Simulation summary

| Crystal | Space group | Case | Functional | Result |
|---|---|---|---|---|
| RbZnBe₃F₉ | P-6c2 | Al incorporated on the Be sublattice (Al_Be) | r²SCAN with HSE06 band edges | zero-phonon line for hole capture in charge state -1 6.08 eV; Franck–Condon shift for hole capture at charge -1 2.31 eV; emission peak energy for radiative hole capture in charge state -1 3.77 eV; emission linewidth at 300 K for hole capture by the -1 charge state 0.94 eV |
| CsLiHgS2 | Cmme | La on Hg's site | r²SCAN+rVV10 with HSE06 band edges | zero-phonon line for hole capture in charge state -1 1.99 eV; Franck–Condon shift for hole capture at charge -1 0.69 eV; average phonon energy for hole capture in charge state -1 22 meV; classical NMP hole-capture barrier (initial charge state -1) 0.61 eV; emission peak energy for radiative hole capture in charge state -1 1.30 eV; emission linewidth at 300 K for hole capture by the -1 charge state 0.46 eV |